DFT results

formula; symmetry; method; result; lab value
Mg7In4Sn; P-3m1; r2SCAN; "E above hull 87 meV atom⁻¹; cohesive energy (E_coh) 2.15 eV per atom; density of states at the Fermi energy 0.39 per eV per atom; bare electronic specific heat coefficient γ 11.0 mJ/(mol K²); ρ 4.43 g/cc; formation energy with SOC -0.079 eV per atom"; -
PtNi2CoSc4; R-3m, rhombohedral; r2SCAN; "E above hull 10 meV atom⁻¹; cohesive energy (E_coh) 5.13 eV per atom; density of states at the Fermi energy 0.46 per eV per atom; bare electronic specific heat coefficient γ 8.72 mJ/(mol K²); ρ 7.05 g/cc; formation energy with SOC -0.648 eV per atom"; -
Co3Ni2S8; P63mc, hexagonal; r2SCAN; "E above hull 98 meV atom⁻¹; cohesive energy (E_coh) 4.02 eV per atom; density of states at the Fermi energy 0.48 per eV per atom; bare electronic specific heat coefficient γ 14.7 mJ/(mol K²); ρ 4.71 g/cc"; -
V3Co5; Cmmm; r2SCAN; "E above hull 70 meV atom⁻¹; cohesive energy (E_coh) 4.75 eV per atom; density of states at the Fermi energy 0.67 per eV per atom; bare electronic specific heat coefficient γ 12.64 mJ/(mol K²); ρ 8.10 g/cc"; -
GaAuCu2; P4/mmm, tetragonal; r2SCAN; "E above hull 31 meV atom⁻¹; cohesive energy (E_coh) 3.60 eV per atom; density of states at the Fermi energy 0.28 per eV per atom; bare electronic specific heat coefficient γ 2.68 mJ/(mol K²); ρ 11.82 g/cc; formation energy with SOC -0.102 eV per atom"; -
PtIr2Rh3; P4/mmm, tetragonal; r2SCAN; "E above hull 8 meV atom⁻¹; cohesive energy (E_coh) 6.08 eV per atom; density of states at the Fermi energy 1.12 per eV per atom; bare electronic specific heat coefficient γ 15.90 mJ/(mol K²); ρ 17.39 g/cc; formation energy with SOC -0.045 eV per atom"; -
GaPd5Te; P4/mmm, tetragonal; r2SCAN; "E above hull 21 meV atom⁻¹; cohesive energy (E_coh) 4.08 eV per atom; density of states at the Fermi energy 0.47 per eV per atom; bare electronic specific heat coefficient γ 7.77 mJ/(mol K²); ρ 10.32 g/cc; formation energy with SOC -0.409 eV per atom"; -
FeMgP; Pnma, orthorhombic; r2SCAN; "E above hull 103 meV atom⁻¹; cohesive energy (E_coh) 3.73 eV per atom; density of states at the Fermi energy 0.35 per eV per atom; bare electronic specific heat coefficient γ 2.46 mJ/(mol K²); ρ 4.31 g/cc"; -
Al2Pd4MgLa; R-3m, rhombohedral; r2SCAN; "E above hull 31 meV atom⁻¹; cohesive energy (E_coh) 4.49 eV per atom; density of states at the Fermi energy 0.44 per eV per atom; bare electronic specific heat coefficient γ 8.40 mJ/(mol K²); ρ 7.45 g/cc"; -
Ni10BaP6; Cmce, orthorhombic; r2SCAN; "E above hull 5 meV atom⁻¹; cohesive energy (E_coh) 4.74 eV per atom; density of states at the Fermi energy 0.51 per eV per atom; bare electronic specific heat coefficient γ 20.6 mJ/(mol K²); ρ 6.74 g/cc"; -
Zr2Si; Pnma, orthorhombic; r2SCAN; "E above hull 122 meV atom⁻¹; cohesive energy (E_coh) 6.05 eV per atom; density of states at the Fermi energy 0.73 per eV per atom; bare electronic specific heat coefficient γ 5.16 mJ/(mol K²); ρ 5.87 g/cc"; Zr2Si (tetragonal, I4/mcm): density = 5.99 g/cm³ (theoretical density)
Al4Ca2Sr; Immm, orthorhombic; r2SCAN; "E above hull 63 meV atom⁻¹; cohesive energy (E_coh) 3.16 eV per atom; density of states at the Fermi energy 0.49 per eV per atom; bare electronic specific heat coefficient γ 8.12 mJ/(mol K²); ρ 2.40 g/cc"; -
ZnPt8Mn2; C2/m, monoclinic; r2SCAN; "E above hull 73 meV atom⁻¹; cohesive energy (E_coh) 5.28 eV per atom; density of states at the Fermi energy 0.71 per eV per atom; bare electronic specific heat coefficient γ 18.3 mJ/(mol K²); ρ 17.53 g/cc; formation energy with SOC -0.407 eV per atom"; -
In2Rh2Ca; P4/mbm, tetragonal; r2SCAN; "E above hull 63 meV atom⁻¹; cohesive energy (E_coh) 4.07 eV per atom; density of states at the Fermi energy 0.34 per eV per atom; bare electronic specific heat coefficient γ 4.00 mJ/(mol K²); ρ 8.29 g/cc"; -
Ti3GaC; Cmcm; r2SCAN; "E above hull 0.0 meV atom⁻¹; cohesive energy (E_coh) 5.66 eV per atom; density of states at the Fermi energy 0.63 per eV per atom; bare electronic specific heat coefficient γ 7.40 mJ/(mol K²); ρ 5.33 g/cc"; -
Ca4Cu4Si3; Cmcm; r2SCAN; "E above hull 4 meV atom⁻¹; cohesive energy (E_coh) 3.84 eV per atom; density of states at the Fermi energy 0.33 per eV per atom; bare electronic specific heat coefficient γ 8.5 mJ/(mol K²); ρ 3.83 g/cc"; -
Fe2Pd6Sb; Fmmm; r2SCAN; "E above hull 47 meV atom⁻¹; cohesive energy (E_coh) 4.28 eV per atom; density of states at the Fermi energy 0.39 per eV per atom; bare electronic specific heat coefficient γ 8.28 mJ/(mol K²); ρ 10.59 g/cc; formation energy with SOC -0.221 eV per atom"; -
Heusler SnVFe2; -; r2SCAN; "E above hull 142 meV atom⁻¹; cohesive energy (E_coh) 4.27 eV per atom; density of states at the Fermi energy 0.48 per eV per atom; bare electronic specific heat coefficient γ 4.52 mJ/(mol K²); ρ 8.49 g/cc; formation energy with SOC 0.044 eV per atom"; -
Al5NiMnZr; I4mm, tetragonal; r2SCAN; "E above hull 55 meV atom⁻¹; cohesive energy (E_coh) 4.42 eV per atom; density of states at the Fermi energy 0.57 per eV per atom; bare electronic specific heat coefficient γ 10.64 mJ/(mol K²); ρ 4.70 g/cc"; -
Al7Ga2Y3; Cmmm, orthorhombic; r2SCAN; "E above hull 69 meV atom⁻¹; cohesive energy (E_coh) 4.03 eV per atom; density of states at the Fermi energy 0.30 per eV per atom; bare electronic specific heat coefficient γ 8.4 mJ/(mol K²); ρ 4.16 g/cc"; -
Cr3Mn2KTe8; C2/m, monoclinic; r2SCAN+rVV10; "E above hull 13 meV atom⁻¹; cohesive energy (E_coh) 3.36 eV per atom; density of states at the Fermi energy 0.38 per eV per atom; bare electronic specific heat coefficient γ 12.5 mJ/(mol K²); ρ 5.81 g/cc; formation energy with SOC -0.563 eV per atom"; -
SnV7; I4/mmm, tetragonal; r2SCAN; "E above hull 10 meV atom⁻¹; cohesive energy (E_coh) 4.56 eV per atom; density of states at the Fermi energy 0.94 per eV per atom; bare electronic specific heat coefficient γ 17.68 mJ/(mol K²); ρ 6.82 g/cc; formation energy with SOC -0.064 eV per atom"; -
Ga5AuCa; P4/mmm, tetragonal; r2SCAN; "E above hull 142 meV atom⁻¹; cohesive energy (E_coh) 3.08 eV per atom; density of states at the Fermi energy 0.36 per eV per atom; bare electronic specific heat coefficient γ 5.88 mJ/(mol K²); ρ 7.15 g/cc; formation energy with SOC -0.273 eV per atom"; -
Ni2ScCaGe2; P-3m1, trigonal; r2SCAN; "E above hull 0.0 meV atom⁻¹; cohesive energy (E_coh) 4.59 eV per atom; density of states at the Fermi energy 0.51 per eV per atom; bare electronic specific heat coefficient γ 7.20 mJ/(mol K²); ρ 5.52 g/cc"; -